## CrRu3 [Pm-3m]
DFT-PBEsol results
formation energy per atom: 0.1 eV per atom

## NaSrGeNbO6 [F-43m]
hybrid DFT (HSE06) results
formation energy per atom: -2.5 eV per atom

## MnTiTaO6 [P42nm]
r2SCAN+U results
formation energy per atom: -2.9 eV per atom

## CsMgZn3Sb3 [Pmm2]
DFT-PBEsol results
formation energy per atom: -0.2 eV per atom